Computed values

VNi15In4 intermetallic (P4/mmm, No. 123) by r2SCAN -> states at the Fermi level per eV per atom of its element (V 3d) 0.34, states at the Fermi level per eV per atom of its element (Ni 3d) 0.65, states at the Fermi level per eV per atom of its element (In 5s) 0.082, states at the Fermi level per eV per atom of its element (In 5p) 0.13
titanium tantalum germanide Ti2TaGe2 (P4/mbm, No. 127) by r2SCAN -> shear modulus 98 GPa, Young's modulus 245 GPa
strontium scandium aluminum oxide Sr2ScAlO6 (Fm-3m, No. 225) by PBEsol -> lowest optical phonon at the zone centre (negative if imaginary) 98.95 cm⁻¹, electron-phonon coupling constant λ 0.312, electrons' mean free path at 300 K 4.276 nm
tantalum cobalt ruthenium boride Ta2CoRu5B2 (P4/mbm, No. 127) by r2SCAN -> nearest neighbours (Ru–B) 2.16 Å, nearest neighbours (Co–Ru) 2.55 Å, nearest neighbours (Ta–B) 2.58 Å
La6Ni3Zn intermetallic (P2_1/m, No. 11) by r2SCAN -> electrons per atom (filled shells, La 5d) 2.4, band centre from the Fermi level (filled shells, La 5d) -1.53 eV, electrons per atom (filled shells, La 4f) 0.2, band centre from the Fermi level (filled shells, La 4f) -1.41 eV, electrons per atom (filled shells, Ni 3d) 8.8, band centre from the Fermi level (filled shells, Ni 3d) -2.11 eV
Al3 As1 Te3 (C222_1, No. 20), carriers: holes by HSE06 -> hole mass in HSE06, in the lightest direction 0.43 mₑ, hole mass in HSE06, in the heaviest direction 0.74 mₑ, assured density-of-states mass of the holes in HSE06 0.52 mₑ, complexity factor of the holes in HSE06 0.8, assured complexity factor of the holes in HSE06 0.8, least vertical distance from the holes' band to the next, near its edge, in HSE06 0.16 eV
SnF4(001)/WSe2(0001) heterostructure, coincidence cell 2 by r²SCAN+rVV10 with HSE06 band edges -> valence offset (film less substrate) -5.27 eV, conduction offset (film less substrate) -1.15 eV
Ga2AlBP4 (Amm2) by MACE-MPA-0 (machine-learned potential) -> lowest optical phonon at the zone centre (negative if imaginary) 86.73 cm⁻¹
O5 Si1 Sr1 Zr1 (C2/c, No. 15) by r2SCAN -> shear modulus 55.8 GPa, Young's modulus 145 GPa, Poisson ratio 0.30, density 4.41 g/cm³, hydrostatic bulk modulus 113 GPa, universal anisotropy index 2.4
calcium mercury antimonide Ca4Hg3Sb (I4/mmm, No. 139) by r2SCAN -> plasma frequency 3.71 eV, rms Fermi velocity 6.73 ×10⁵ m/s, resistivity times mean free path 27.2 ×10⁻¹⁶ Ω m², lowest plasma frequency 3.66 eV, highest plasma frequency 3.82 eV, resistivity times mean free path along best axis 25.6 ×10⁻¹⁶ Ω m²
BeTe(111)B/BaCu2S2(101) heterostructure by r²SCAN+rVV10 with HSE06 band edges -> valence offset (film less substrate) -0.00308 eV, conduction offset (film less substrate) 0.349 eV
La3Cu4Zn4 intermetallic (Immm, No. 71) by r2SCAN -> absorption of a small sphere in water (400 to 700 nm) 28 μm²/μm³, absorption of a small sphere in water (700 to 1350 nm) 3.5 μm²/μm³
Ti2Ni9Zn (P4/mmm) by r2SCAN -> width of hyperbolic range 0.00 eV, mean interband ε2 from 800 to 2500 nm 44
vanadium oxide V2O5 (Imm2, No. 44), (010) surface plane by r2SCAN -> surface ionization energy 8.45 eV
calcium palladium gallium silicide Ca2Pd4Ga3Si (P-4m2, No. 115) by r2SCAN -> width of hyperbolic range 0.00 eV, mean interband ε2 from 800 to 2500 nm 44
lithium strontium palladium arsenide LiSrPdAs2 (I-4m2, No. 119) by r2SCAN -> colour CIELAB (L*) 67, colour CIELAB (a*) -1, colour CIELAB (b*) -4, colour CIELAB (C*) 5
CoZr on amorphous HfO2 by r2SCAN (remark: a learned potential made the glass) -> work function of the parted electrode 3.365 eV, unrelaxed work of separation 3.403 J/m²
B1 La1 Mo1 O6 (P2_1/c, No. 14) by r²SCAN shifted to the HSE06 gap -> refractive index at 589 nm (along b) 2.04, refractive index at 589 nm (along c) 2.05, refractive index at 589 nm (perpendicular to the bc plane) 2.06
Ba2Pd2Ga3 (C2/m) by r2SCAN -> mean Bader basin volume (Ba) 28.3 Å³, mean Bader basin volume (Pd) 23.4 Å³, mean Bader basin volume (Ga) 21.3 Å³
Li3CuTe2 (Ibam) by r2SCAN -> electrons per atom (filled shells, Cu 3d) 9.9, band centre from the valence band top (filled shells, Cu 3d) -2.04 eV, electrons per atom (filled shells, Te 5s) 1.8, band centre from the valence band top (filled shells, Te 5s) -10.99 eV, electrons per atom (filled shells, Te 5p) 5.2, band centre from the valence band top (filled shells, Te 5p) -2.51 eV
Zr2Pt9Ga intermetallic (P4/mmm, No. 123) by r2SCAN -> states at Fermi level with spin-orbit coupling 0.34 per eV per atom
B2 ScCo by r2SCAN -> rms displacement along one axis at 0 K (Sc) 0.044 Å, rms displacement along one axis at 0 K (Co) 0.043 Å
NbVNiPt intermetallic (Pmmm, No. 47) by r2SCAN -> formation energy -0.42 eV/atom
wurtzite ZnO (P63mc), Ag on Zn's site next to a vacancy of Zn by r2SCAN -> lowest energy found relative to the nearest pair (charge -3, 4.56 Å apart) -0.07 eV